| Formula | Space group | Theory | Shortest bond length from Ba to its first coordination sphere [Å] | Maximum first-shell bond length around barium [Å] |
|---|---|---|---|---|
| monoclinic Cs2BaPb2Te4 | #12 | hybrid DFT (HSE06) | 3.471 | 3.500 |